1. NiPdGa2 (space group #4): DFT-r2SCAN resistivity times mean free path along worst axis 19.5 ×10⁻¹⁶ Ω m²
2. V6W5Al (space group #65): DFT-r2SCAN resistivity times mean free path along worst axis 14.6 ×10⁻¹⁶ Ω m²
3. HfPd6Au (space group #123): DFT-r2SCAN resistivity times mean free path along worst axis 14.5 ×10⁻¹⁶ Ω m²
4. SrAu2In5 (space group Immm): DFT-r2SCAN resistivity times mean free path along worst axis 22.2 ×10⁻¹⁶ Ω m²
5. Sr2Ag5Al5 (space group #38): DFT-r2SCAN resistivity times mean free path along worst axis 29.6 ×10⁻¹⁶ Ω m²
6. Ca3Pt4As4 (space group #47): DFT-r2SCAN resistivity times mean free path along worst axis 35.4 ×10⁻¹⁶ Ω m²
7. SrY2Ag3 (space group #123): DFT-r2SCAN resistivity times mean free path along worst axis 21.3 ×10⁻¹⁶ Ω m²
8. ScMg2Ga6 (space group #191): DFT-r2SCAN resistivity times mean free path along worst axis 11.9 ×10⁻¹⁶ Ω m²